Calculated properties

When Pr on Cu's site in delafossite CuGaO2 in R-3m (in the growth that favours it most) is calculated with r2SCAN with HSE06 band edges (remark: further charges may be stable), the energy of defect formation with the Fermi level at the gap centre is 4.10 eV.
When NaLi2Mn(CO3)(PO4) in P-1 is calculated with r2SCAN+U, the hull distance is 22 meV per atom and the density ρ is 2.84 g/cm³.